According to DFT (r2SCAN), Hf3Co7Ni2 (R-3m) has a ρλ along the worst axis of 23.9 ×10⁻¹⁶ Ω m² and a spin polarization of the current of 32 %.
At the DFT (r2SCAN) level, GaScGe (Cmcm) shows a ρλ along the worst axis of 17.9 ×10⁻¹⁶ Ω m².
According to DFT (r2SCAN), Co3Zr2Sc (P4/mmm) has a ρλ along the worst axis of 18.3 ×10⁻¹⁶ Ω m² and a spin polarization of the current of 52 %.
According to DFT (r2SCAN), Ni3CoSc2Si4 (P-4m2) has a ρλ along the worst axis of 19.4 ×10⁻¹⁶ Ω m².
According to DFT (r2SCAN), Ir5Co (Amm2) has a ρλ along the worst axis of 15.9 ×10⁻¹⁶ Ω m².
At the DFT (r2SCAN) level, IrRhBa2 (Amm2) shows a ρλ along the worst axis of 42.9 ×10⁻¹⁶ Ω m².
At the DFT (r2SCAN) level, MnRhZn (Cm) shows a ρλ along the worst axis of 39.4 ×10⁻¹⁶ Ω m².
At the DFT (r2SCAN) level, LaScZn2Ga2 (P-3m1) shows a ρλ along the worst axis of 39.0 ×10⁻¹⁶ Ω m².
At the DFT (r2SCAN) level, ZnCu8Mg3 (R3m) shows a ρλ along the worst axis of 9.52 ×10⁻¹⁶ Ω m².
According to DFT (r2SCAN), Mg3ZrCu4 (R-3m) has a ρλ along the worst axis of 18.1 ×10⁻¹⁶ Ω m².
According to r2SCAN+rVV10, K2CuCrSe4 (Fddd) has a ρλ along the worst axis of 800 ×10⁻¹⁶ Ω m² and a spin polarization of the current of 100 %.
According to DFT (r2SCAN), RhNi4Y (Cmmm) has a ρλ along the worst axis of 12.7 ×10⁻¹⁶ Ω m² and a spin polarization of the current of -2 %.
According to DFT (r2SCAN), Pb3La5Se (P63/mcm) has a ρλ along the worst axis of 99.6 ×10⁻¹⁶ Ω m² and a spin polarization of the current of 85 %.
At the DFT (r2SCAN) level, Ni2CoW (Cmcm) shows a ρλ along the worst axis of 32.8 ×10⁻¹⁶ Ω m².
According to DFT (r2SCAN), Y6Ge2AsS3 (C2/m) has a ρλ along the worst axis of 45.7 ×10⁻¹⁶ Ω m².
According to DFT (r2SCAN), Zn3Mo (Cmmm) has a ρλ along the worst axis of 39.9 ×10⁻¹⁶ Ω m².